Calculated properties

Crystal & Space group & Method & Area of the smallest interface cell matching the ZnO(0001) substrate to within 2% [Å²] & Strain ε at the optimal simple lattice match with ZnO(0001) [%] \\
\hline
Y2Hf2N3 & C2/m & r²SCAN & 118 & 4.0 \\